First-principles data

Compound	Symmetry	Functional	Remark	Result
Rh8Sr3B6	#69	r²SCAN+SOC	The undoped crystal's own electrons and holes change the coefficient by 10 μV/K or more up to 10²¹ per cm³ at 300 K, up to 10²¹ at 600 K and up to 10²¹ at 900 K, and the second set's often at heavier doping and lower temperature too. Those values, of which some even have their sign reversed, hang on the overlap, and on giving electrons and holes the same relaxation time. r2SCAN can close a real gap. HSE06 gives these bands no gap	relaxation-time-normalized electrical conductivity of the undoped crystal parallel to the a axis at 300 K 230 ×10¹⁸ per Ω m s; relaxation-time-normalized electrical conductivity of the undoped crystal parallel to the a axis at 600 K 230 ×10¹⁸ per Ω m s; relaxation-time-normalized electrical conductivity of the undoped crystal parallel to the a axis at 900 K 230 ×10¹⁸ per Ω m s; intrinsic b-axis conductivity per unit relaxation time (σb/τ) at T = 300 K 200 ×10¹⁸ per Ω m s; intrinsic b-axis conductivity per unit relaxation time (σb/τ) at T = 600 K 190 ×10¹⁸ per Ω m s; intrinsic b-axis conductivity per unit relaxation time (σb/τ) at T = 900 K 190 ×10¹⁸ per Ω m s
nickel monophosphide	#61	HSE06+SOC	-	relaxation-time-normalized electrical conductivity of the undoped crystal parallel to the c axis at 300 K 130 ×10¹⁸ per Ω m s; relaxation-time-normalized electrical conductivity of the undoped crystal parallel to the c axis at 600 K 120 ×10¹⁸ per Ω m s; relaxation-time-normalized electrical conductivity of the undoped crystal parallel to the c axis at 900 K 120 ×10¹⁸ per Ω m s
TiScCuS4	#74	r²SCAN+SOC	The undoped crystal's own electrons and holes change the coefficient by 10 μV/K or more up to 10²⁰ per cm³ at 300 K, up to 10²⁰ at 600 K and up to 10²⁰ at 900 K, and the second set's often at heavier doping and lower temperature too. Those values hang on the overlap, and on giving electrons and holes the same relaxation time. r2SCAN can close a real gap. HSE06 gives these bands a gap of 0.34 eV	relaxation-time-normalized electrical conductivity of the undoped crystal parallel to the c axis at 300 K 2.6 ×10¹⁸ per Ω m s; relaxation-time-normalized electrical conductivity of the undoped crystal parallel to the c axis at 600 K 4.7 ×10¹⁸ per Ω m s; relaxation-time-normalized electrical conductivity of the undoped crystal parallel to the c axis at 900 K 7.9 ×10¹⁸ per Ω m s
beta-SrSi2	I41/amd	HSE06+SOC	-	intrinsic σ/τ at 300 K 300 ×10¹⁸ per Ω m s; intrinsic σ/τ at 600 K 310 ×10¹⁸ per Ω m s; intrinsic σ/τ at 900 K 310 ×10¹⁸ per Ω m s